Calculated properties

## MgCd3S4 (P-43m), interstitial H atom (H_i), in the growth that favours it most
r2SCAN+rVV10 with HSE06 band edges results
defect formation enthalpy with the Fermi energy at midgap: 1.39 eV

## ZnBe2S3 (Fdd2), vacant S site (Va_S), site 16b at 0.02 0.42 0.62, in the growth that favours it most
r2SCAN with HSE06 band edges results
defect formation enthalpy with the Fermi energy at midgap: 1.97 eV

## ZnRhF5 (C2/c), Rh on the Zn site (Rh_Zn), in the growth that favours it most
r2SCAN with HSE06 band edges results
remark: further charges may be stable
defect formation enthalpy with the Fermi energy at midgap: 0.86 eV

## Na4GeO4 (P-1), Mg on Na's site, site 2i at 0.26 0.24 0.01, in the growth that favours it most
r2SCAN with HSE06 band edges results
defect formation enthalpy with the Fermi energy at midgap: -0.28 eV

## BiInS3 (P21/m), Sn substituting for In (Sn_In), in the growth that favours it most
r2SCAN+rVV10 with HSE06 band edges results
remark: further charges may be stable
defect formation enthalpy with the Fermi energy at midgap: -0.07 eV

## gamma-magnesium orthogermanate, vacant O site (Va_O), in the growth that favours it most
r2SCAN with HSE06 band edges results
remark: further charges may be stable
defect formation enthalpy with the Fermi energy at midgap: 1.85 eV

## SrGa2As2 (P2/m), interstitial H atom (H_i), in the growth that favours it most
r2SCAN with HSE06 band edges results
defect formation enthalpy with the Fermi energy at midgap: 1.26 eV

## K2Zn(H2P2O7)2·2H2O (P-1), H interstitial (H_i), in the growth that favours it most
r2SCAN with HSE06 band edges results
defect formation enthalpy with the Fermi energy at midgap: 1.34 eV

## Hg2P2O7·2H2O (P-1), In substituting for Hg (In_Hg), site 2i at 0.26 0.64 0.26, in equilibrium with the phases into which the crystal would decompose
r2SCAN with HSE06 band edges results
remark: further charges may be stable
defect formation enthalpy with the Fermi energy at midgap: 0.13 eV

## Y4Ga2O9 (P21/c), O vacancy, site 4e at 0.32 0.73 0.39, in the growth that favours it most
r2SCAN with HSE06 band edges results
remark: further charges may be stable
defect formation enthalpy with the Fermi energy at midgap: -0.29 eV

## Li4Ca2MgSi2N6 (C2/m), Mg on the Li site (Mg_Li), in the growth that favours it most
r2SCAN with HSE06 band edges results
remark: further charges may be stable
defect formation enthalpy with the Fermi energy at midgap: 0.40 eV

## AgGaTeSe (Cc), Se on the Te site (Se_Te), in the growth that favours it most
r2SCAN+rVV10 with HSE06 band edges results
defect formation enthalpy with the Fermi energy at midgap: 0.04 eV

## Hg2GeSiAs4 (I-4), Si on the Ge site (Si_Ge), in the growth that favours it most
r2SCAN+rVV10 with HSE06 band edges results
defect formation enthalpy with the Fermi energy at midgap: -0.02 eV

## SrGa2O4 (P21/c), Li on Sr's site, site 4e at 0.22 0.61 0.23, in the growth that favours it most
r2SCAN with HSE06 band edges results
remark: further charges may be stable
defect formation enthalpy with the Fermi energy at midgap: 1.46 eV

## Mg4CdS5 (I-4m2), Mg on the Cd site (Mg_Cd), in the growth that favours it most
r2SCAN with HSE06 band edges results
defect formation enthalpy with the Fermi energy at midgap: 0.00 eV

## K3Cd2SbO6 (C2/m), Cd on the K site (Cd_K), site 2a at 0 0 0, in the growth that favours it most
r2SCAN with HSE06 band edges results
remark: further charges may be stable
defect formation enthalpy with the Fermi energy at midgap: -0.20 eV

## CuAsO4 (C2/m), vacant Cu site (Va_Cu), in equilibrium with the phases into which the crystal would decompose
r2SCAN+rVV10 with HSE06 band edges results
defect formation enthalpy with the Fermi energy at midgap: 2.99 eV

## BiSe2 (C2/m), Cl on Se's site, site 4i at 0.31 0 0.38, in the growth that favours it most
r2SCAN+rVV10 with HSE06 band edges results
defect formation enthalpy with the Fermi energy at midgap: 0.15 eV

## SrBi2O6 (P-31m), F on O's site, in equilibrium with the phases into which the crystal would decompose
r2SCAN with HSE06 band edges results
remark: further charges may be stable
defect formation enthalpy with the Fermi energy at midgap: 0.20 eV

## Tm6UO12 (R-3), Zr substituting for Tm (Zr_Tm), in the growth that favours it most
r2SCAN with HSE06 band edges results
remark: further charges may be stable; Its formation energy is below zero at every Fermi level, so either the crystal takes up this defect in bulk, or a competing phase that would limit it isn't listed
defect formation enthalpy with the Fermi energy at midgap: -1.09 eV

## barium zirconium borate (R-3), vacant B site (Va_B), in the growth that favours it most
r2SCAN with HSE06 band edges results
defect formation enthalpy with the Fermi energy at midgap: 2.30 eV

## BiSbTe3 (P2/m), Ta substituting for Bi (Ta_Bi), in the growth that favours it most
r2SCAN+rVV10 with HSE06 band edges results
remark: further charges may be stable
defect formation enthalpy with the Fermi energy at midgap: 1.12 eV

## LiBeN (P21/c), vacant N site (Va_N), in the growth that favours it most
r2SCAN with HSE06 band edges results
defect formation enthalpy with the Fermi energy at midgap: 1.00 eV

## Rb2AgNbS4 (Fddd), Nb on the Ag site (Nb_Ag), in the growth that favours it most
r2SCAN+rVV10 with HSE06 band edges results
defect formation enthalpy with the Fermi energy at midgap: 2.50 eV

## Y3ScO6 (Ia-3), vacant O site (Va_O), in the growth that favours it most
r2SCAN with HSE06 band edges results
defect formation enthalpy with the Fermi energy at midgap: -1.38 eV

## Cu2CdGeSe2S2 (Fmm2), S on the Se site (S_Se), in the growth that favours it most
r2SCAN with HSE06 band edges results
defect formation enthalpy with the Fermi energy at midgap: 0.01 eV

## CuHg2BS4 (I-4), vacant S site (Va_S), in the growth that favours it most
r2SCAN with HSE06 band edges results
remark: further charges may be stable
defect formation enthalpy with the Fermi energy at midgap: 0.49 eV

## BaSrZn2O2Se2 (P3m1), Li substituting for Zn (Li_Zn), site 1c at 2/3 1/3 0.77, in the growth that favours it most
r2SCAN with HSE06 band edges results
remark: further charges may be stable
defect formation enthalpy with the Fermi energy at midgap: 0.24 eV

## Sr2(NO3)(OH)3 (P-62m), F substituting for O (F_O), site 3f at 0.81 0 0, in equilibrium with the phases into which the crystal would decompose
r2SCAN with HSE06 band edges results
defect formation enthalpy with the Fermi energy at midgap: 2.15 eV

## hexagonal lanthanum(III) oxide (P-3m1), interstitial P atom (P_i), in the growth that favours it most
r2SCAN with HSE06 band edges results
defect formation enthalpy with the Fermi energy at midgap: 2.53 eV

## barium metatantalate (P-31m), K substituting for Ba (K_Ba), in the growth that favours it most
r2SCAN with HSE06 band edges results
defect formation enthalpy with the Fermi energy at midgap: 0.14 eV

## Lu5GaS9 (P-1), F substituting for S (F_S), site 2i at 0.09 0.98 0.81, in the growth that favours it most
r2SCAN with HSE06 band edges results
defect formation enthalpy with the Fermi energy at midgap: 1.10 eV